| formula | symmetry | theory | EFG V_zz (Ca) [×10²¹ V/m²] | Ca quadrupolar asymmetry parameter η_Q | size of the Ca NMR quadrupolar coupling C_Q [MHz] | maximum calcium nuclear quadrupole resonance (NQR) frequency [MHz] | EFG V_zz (Sn) [×10²¹ V/m²] | Sn quadrupolar asymmetry parameter η_Q |
|---|---|---|---|---|---|---|---|---|
| Ca2Ag3Ga4Sn | P-4m2 | r²SCAN | 1.55 | 0.37 | 1.53 | 0.323 | -5.30 | 0.00 |